Computed values

We ran r2SCAN on tetragonal FePt in No. 129 and found that its volume of the conventional unit cell (Z = 2) is 55.60 Å³.
We ran r2SCAN on orthorhombic CaLaGe3 in No. 70 and found that its volume of the conventional unit cell is 2084 Å³, its number of atoms in the cell is 80 and its volume per atom is 26.05 Å³.
When monoclinic WMo2N3 in No. 12 is calculated with PET-MAD-S 1.6 (machine-learned potential), the volume of the conventional unit cell is 239.5 Å³ and the number of formula units Z is 4.
We ran PBEsol on Ba3Hf2SnO9 in P-3m1 and found that its volume of the conventional unit cell (Z = 1) is 214.7 Å³ and its volume per atom is 14.31 Å³.
When LaRh3 in R-3m is calculated with r2SCAN, the volume of the conventional unit cell (hexagonal axes, Z = 9) is 650.9 Å³ and the volume per atom is 18.08 Å³.
When AgHgAl in P-3m1 is calculated with r2SCAN, the volume of the conventional unit cell is 113.4 Å³, the number of atoms in the cell is 6 and the volume per atom is 18.90 Å³.
We ran PBEsol on monoclinic La3YLu2Se3S3 in No. 8 and found that its volume of the conventional unit cell (24 atoms) is 554.1 Å³.
We ran r2SCAN on trigonal LiAg2Cl3 in No. 164 and found that its volume of the conventional unit cell (Z = 1) is 119.6 Å³.
When WMoS6 in Amm2 is calculated with vdW-DF-cx, the volume of the conventional unit cell (16 atoms) is 325.6 Å³.
We ran MS0 on Nb6AgPd3 in Amm2 and found that its volume of the conventional unit cell is 335.1 Å³ and its number of formula units Z is 2.
When rhombohedral BaZrPI in No. 160 is calculated with r2SCAN, the volume of the conventional unit cell (hexagonal axes) is 353.9 Å³ and the number of atoms in the cell is 12.
When orthorhombic CuSnSbS4 in No. 74 is calculated with r2SCAN, the volume of the conventional unit cell (28 atoms) is 611.2 Å³.
We ran PBEsol on Ti4MoNi3 in Cmcm and found that its volume of the conventional unit cell is 873.6 Å³ and its number of atoms in the cell is 64.
When hexagonal Ti2PtPdGa2 in No. 187 is calculated with OFR2, the volume of the conventional unit cell is 89.58 Å³ and the number of atoms in the cell is 6.
We ran r2SCAN on tetragonal In2PAs in No. 115 and found that its volume of the conventional unit cell (8 atoms) is 216.6 Å³.
When rhombohedral Hf3TiO8 in No. 166 is calculated with r2SCAN, the volume of the conventional unit cell (hexagonal axes) is 370.5 Å³ and the number of formula units Z is 3.
We ran SevenNet-l3i5+D3(BJ) (machine-learned potential) on tetragonal Hg7S5Se2 in No. 119 and found that its volume of the conventional unit cell (Z = 2) is 756.6 Å³.
We ran r2SCAN on cubic Zr3Tl in No. 221 and found that its volume of the conventional unit cell (4 atoms) is 89.48 Å³.
We ran vdW-DF2 on tetragonal RuFe3Ga4 in No. 123 and found that its volume of the conventional unit cell (8 atoms) is 108.8 Å³.
When ZnAlON in Pmc21 is calculated with HSE06, the volume of the conventional unit cell is 88.48 Å³ and the number of formula units Z is 2.
We ran r2SCAN on Co3Be4B2 in P-62m and found that its volume of the conventional unit cell (Z = 1) is 71.55 Å³.
We ran r²SCAN+SOC on tetragonal Al3Mo2Cu in No. 123 and found that its volume of the conventional unit cell is 88.82 Å³, its number of formula units Z is 1 and its volume per atom is 14.80 Å³.
When cubic CsAsN2 in No. 227 is calculated with LAK, the volume of the conventional unit cell (32 atoms) is 548.2 Å³ and the volume per atom is 17.13 Å³.
When Rb2V3O8 in P4bm is calculated with r²SCAN+U, the volume of the conventional unit cell (26 atoms) is 444.3 Å³ and the volume per atom is 17.09 Å³.